{"formula": "CrLu₂O₆", "sg": "No. 121", "case": "+1.5% [110]/[001] shear strain", "xc": "PBEsol", "remark": "without LO-TO splitting", "highest optical phonon frequency at Γ [cm-1]": 967}
{"formula": "BrOY", "sg": "No. 129", "xc": "r2SCAN+rVV10", "effective mass of conduction electrons within the a–b plane [mₑ]": 0.54, "electron m* (∥ c) [mₑ]": 1.3}